Computed values

With r2SCAN+rVV10, we obtain for C10H14Cl2N4OZn [No. 2] a conduction-band effective mass of 13.00 m0.